DFT results

compound  symmetry  case  method  result  expt.
CrAs2  Pnnm  spins up-down-up-down  DFT-LDA  N(E) within ~0.4 eV of EF 0.780 states/eV per atom; largest single-site spin moment (m_max) 1.510 μ_B; ΔE relative to the FM-initialised state 57.49 meV per Cr atom  -
C₂₈H₃₂Cl₂MnN₈O₂  #2  -  r2SCAN+rVV10  magnetisation μ0M 0.082 T  -
monolayer SnSe on AuIn2(111)  -  -  r2SCAN+rVV10  unrelaxed separation energy per unit area 0.672 J m-2; vertical separation dz at the interface 2.64 angstrom; work function Φ of the contact 4.21 eV; VL shift on addition of the two-dimensional layer -0.134 eV  -
cubic titanium tetrabromide  -  -  HSE06+D3  cell length a 11.008 angstrom  a = 11.25 Å (cubic, SnI4 type)
HfMoGe  #62  +1.5% strain applied along the [010] axis  vdW-DF3-opt2  average volume per atom 16.9 A^3/atom  -
PdAu₃Cu₂In₃  #189  (10-10)-oriented surface, film thickness 13.2 Å  r2SCAN meta-GGA  work function φ 4.75 eV  -
double perovskite La₂MgGeO₆  -  mobile electrons  r2SCAN+SOC  maximum PF/τ at 300 K 9.2 ×10¹⁰ W/(m K² s); maximum PF/τ at 600 K 15 ×10¹⁰ W/(m K² s); maximum PF/τ at 900 K 15 ×10¹⁰ W/(m K² s)  -
CsInO2  R-3m  -  r2SCAN+D4  mean electronic dielectric constant ε∞ 4.200; long-wavelength index of refraction (isotropic average) 2.050; ne − no -0.092  -